1. MoO3 [P63/m]: r²SCAN energy offset between the first and second valence bands 0.00 eV
2. monoclinic As1 Bi3 Se3 [P21/m, #11]: r2SCAN+rVV10 energy offset between the first and second valence bands 0.20 eV
3. rhombohedral As1 O3 Y1 [R-3, #148]: r2SCAN+rVV10 energy offset between the first and second valence bands 0.05 eV
4. cubic Fr2 I6 Lu1 Na1 [Fm-3m, #225]: r2SCAN+rVV10 energy offset between the first and second valence bands 0.00 eV